DFT results

At the DFT-HSE06 level, Bi₂ZnO₅ (No. 61) shows a calculated band gap of 1.40 eV.
At the DFT-r2SCAN level, Dy(SeO₃)Cl (No. 62) shows a bulk modulus of 44 GPa.